Q: What does r2SCAN with HSE06 band edges give for nitrogen substituting for sulfur (N_{S}) in Ag2MgSnS4 (silver magnesium tin sulfide) (space group P-42m)?
A: The unpaired-electron count n_unp at a net charge of 0 is 1 and the unpaired-electron count n_unp at a net charge of -1 is 0.00.

Q: What does r2SCAN+rVV10 give for TlAuZrTe3 (thallium gold zirconium telluride) (space group P2_1/m)?
A: The V_zz(Tl) is 7.96 ×10²¹ V/m², the V_zz(Zr) is -4.31 ×10²¹ V/m², the η_Q(Zr) is 0.17, the Zr NQCC (absolute value) is 18.3 MHz and the Zr NQR frequency ν_NQR (highest line) is 5.47 MHz.

Task: estimate the r2SCAN+DMFT at 600 K with U = 8 eV result for CrTiO4 (space group Cmmm) (u: 8.0, double counting: following, bands: r2scan, kelvin: 600).
Answer: minimum of the magnetic-ion character at the VBM and at the CBM (DMFT, 0 if gapless or if the gap is set by a wide band) 0.00 %

Q: What does r2SCAN give for HfRuAl intermetallic (space group P-62m)?
A: The occupation n_5d per Hf atom is 2.9, the normalized first moment of the occupied Hf 5d projected density of states about E_F is -2.46 eV, the occupation n_4d per Ru atom is 7.5, the normalized first moment of the occupied Ru 4d projected density of states about E_F is -2.41 eV, the occupation n_3p per Al atom is 2.1 and the normalized first moment of the occupied Al 3p projected density of states about E_F is -3.08 eV.

Q: What does r2SCAN give for Pd5Pt6In intermetallic (space group Immm)?
A: The palladium 4d density of states at the Fermi energy per eV per palladium atom is 1.27, the platinum 5d density of states at the Fermi energy per eV per platinum atom is 1.46, the indium 5s density of states at the Fermi energy per eV per indium atom is 0.052 and the indium 5p density of states at the Fermi energy per eV per indium atom is 0.15.

Q: What does r2SCAN+rVV10 give for MgRb3Ge2Br9 (space group P-3m1)?
A: The V_zz(Mg) is 0.00 ×10²¹ V/m², the V_zz(Ge) is -0.021 ×10²¹ V/m², the η_Q(Ge) is 0.00, the Ge NQCC (absolute value) is 0.100 MHz and the Ge NQR frequency ν_NQR (highest line) is 0.017 MHz.

Task: estimate the PBEsol result for MnNi5Ga6 (space group Immm) (remark: not the ground state).
Answer: largest Ga–ligand distance in the first coordination shell 3.047 Å

Task: estimate the r2SCAN+D3(BJ) result for Na2LiTlI4 (sodium lithium thallium iodide) (space group Cmmm).
Answer: highest phonon frequency at q = 0 for the cell used in the calculation 198.7 cm-1